DFT results

Crystal	Space group	Case	Theory	Result
CoRhCaP<sub>2</sub>	I-4m2	(100)-oriented surface, d<sub>slab</sub> = 7.8 Å	r2SCAN meta-GGA	workfunction 4.18 eV
Ga<sub>2</sub>IrRhLi<sub>4</sub>	P-4m2	-	r2SCAN meta-GGA	Rh-4d N(E<sub>F</sub>) per eV per Rh atom 0.47; Ir-5d N(E<sub>F</sub>) per eV per Ir atom 0.42; Ga-4s N(E<sub>F</sub>) per eV per Ga atom 0.052; Ga-4p N(E<sub>F</sub>) per eV per Ga atom 0.45